Simulation summary

- Sn3Bi (Immm, #71): r2SCAN+rVV10 per-atom electron population of the occupied Sn(5s) states 1.6, normalized first moment of the occupied Sn 5s projected density of states about E_F -6.87 eV, per-atom electron population of the occupied Sn(5p) states 2.4, normalized first moment of the occupied Sn 5p projected density of states about E_F -3.19 eV, per-atom electron population of the occupied Bi(6s) states 1.8, normalized first moment of the occupied Bi 6s projected density of states about E_F -10.95 eV
- NbRh2Cu (P4/mmm): DFT (r2SCAN) per-atom electron population of the occupied Nb(4d) states 4.1, normalized first moment of the occupied Nb 4d projected density of states about E_F -3.80 eV, per-atom electron population of the occupied Rh(4d) states 8.3, normalized first moment of the occupied Rh 4d projected density of states about E_F -3.31 eV, per-atom electron population of the occupied Cu(3d) states 9.7, normalized first moment of the occupied Cu 3d projected density of states about E_F -3.32 eV
- Pd8Zn3As2 (Cmmm, #65): DFT (r2SCAN) per-atom electron population of the occupied Pd(4d) states 9.4, normalized first moment of the occupied Pd 4d projected density of states about E_F -3.14 eV, per-atom electron population of the occupied Zn(3d) states 10, normalized first moment of the occupied Zn 3d projected density of states about E_F -7.30 eV, per-atom electron population of the occupied As(4s) states 1.6, normalized first moment of the occupied As 4s projected density of states about E_F -11.98 eV
- LiAsI4 (C2/c, #15): r2SCAN+rVV10 per-atom electron population of the occupied As(4s) states 2.0, occupied As 4s band centre relative to the VBM -10.07 eV, per-atom electron population of the occupied As(4p) states 2.7, per-atom electron population of the occupied I(5p) states 5.3, occupied I 5p band centre relative to the VBM -1.54 eV